Within RPBE, PtAu (R-3m) is found to have a unit-cell volume (hexagonal axes, Z = 3) of 102.6 Å³.

Within LDA, Zn2TeSe (P-4m2) is found to have a unit-cell volume of 98.04 Å³ and a number of formula units Z of 1.

Within PBEsol, L10 CuAu (P4/mmm) is found to have a unit-cell volume of 28.42 Å³ and a number of formula units Z of 1.

Within PBEsol, In2PAs (R3m) is found to have a unit-cell volume (hexagonal axes) of 643.1 Å³ and a number of formula units Z of 6.

NaAgAl2S2Te2 (C2) was studied in PBEsol, where its unit-cell volume equals 408.2 Å³ and its number of atoms in the cell equals 16.

In2Al2NP3 (Amm2) was studied in GFN1-xTB (tight binding), where its unit-cell volume (Z = 2) equals 342.4 Å³.

CsGdS4 (P4/nbm) was studied in r2SCAN+rVV10, where its unit-cell volume equals 307.3 Å³ and its number of formula units Z equals 2.

Within PBE+D3(BJ), Mo4S5Se3 (Cm) is found to have a unit-cell volume (24 atoms) of 435.6 Å³ and a volume per atom of 18.15 Å³.

Within r2SCAN, Ba5Pb4SbO15 (C2/m) is found to have a unit-cell volume (Z = 4) of 1564 Å³ and a volume per atom of 15.64 Å³.

Ge6Se5Te (C2/m) was studied in MS2, where its unit-cell volume equals 538.7 Å³, its number of atoms in the cell equals 24 and its volume per atom equals 22.45 Å³.

Sn3O(PO4)F (P3) was studied in r2SCAN, where its unit-cell volume equals 169.5 Å³ and its number of atoms in the cell equals 10.

LaAl2BiO6 (R32) was studied in PET-OMat-S (machine-learned potential), where its unit-cell volume (hexagonal axes, Z = 3) equals 332.7 Å³.

Within r2SCAN, In3Ga3N4Sb2 (P3m1) is found to have a unit-cell volume of 224.6 Å³, a number of formula units Z of 1 and a volume per atom of 18.72 Å³.

Within BLYP, danburite (CaSi2B2O8) is found to have a unit-cell volume of 575.1 Å³ and a number of formula units Z of 4.

Within r2SCAN, BaMg(SO4)2 (R-3) is found to have a unit-cell volume (hexagonal axes) of 457.2 Å³ and a number of atoms in the cell of 36.

Within r2SCAN, InBN2 (P3m1) is found to have a unit-cell volume (Z = 1) of 42.00 Å³.

Within PBEsol, rock-salt NaCl (Fm-3m) is found to have a unit-cell volume (Z = 4) of 175.1 Å³.

Li2PdSb (F-43m) was studied in SevenNet-0 (machine-learned potential), where its unit-cell volume (Z = 4) equals 262.7 Å³.

Within r2SCAN, CsCr3V2Se8 (C2/m) is found to have a unit-cell volume (28 atoms) of 618.2 Å³ and a volume per atom of 22.08 Å³.

BeZnSi2As4 (I-42m) was studied in MACE-MPA-0 (machine-learned potential), where its unit-cell volume equals 332.5 Å³, its number of formula units Z equals 2 and its volume per atom equals 20.78 Å³.

Within r2SCAN+rVV10, AuBi2 (Pa-3) is found to have a unit-cell volume (12 atoms) of 333.2 Å³.

Within PBEsol, CaZrSiGeO7 (P1) is found to have a unit-cell volume (Z = 1) of 143.0 Å³ and a volume per atom of 13.00 Å³.

Within LDA, 1T-titanium ditelluride is found to have a unit-cell volume (Z = 1) of 75.64 Å³ and a volume per atom of 25.21 Å³.

Within r2SCAN+rVV10, Hg6Tl2Te (C2/c) is found to have a unit-cell volume (Z = 4) of 1025 Å³.

wurtzite indium antimonide was studied in LDA, where its unit-cell volume equals 132.5 Å³ and its number of formula units Z equals 2.

Mg2SnSiN4 (I-42m) was studied in r2SCAN, where its unit-cell volume (16 atoms) equals 192.8 Å³.

TaNbCSe2 (Cm) was studied in r2SCAN+D3(BJ), where its unit-cell volume equals 519.1 Å³ and its number of atoms in the cell equals 30.

LiIr2Sn (Fm-3m) was studied in r2SCAN, where its unit-cell volume equals 235.0 Å³ and its number of atoms in the cell equals 16.

Within PBEsol, Hf2ZrAl3 (Cmmm) is found to have a unit-cell volume (Z = 2) of 221.3 Å³.

Tl2CaF4 (I4/mmm) was studied in r2SCAN, where its unit-cell volume equals 268.0 Å³ and its number of formula units Z equals 2.

Within r2SCAN+rVV10, SnP2S7 (C2) is found to have a unit-cell volume of 526.8 Å³ and a number of formula units Z of 2.

Sc2Se3 (Pnma) was studied in PBEsol, where its unit-cell volume (20 atoms) equals 409.7 Å³ and its volume per atom equals 20.49 Å³.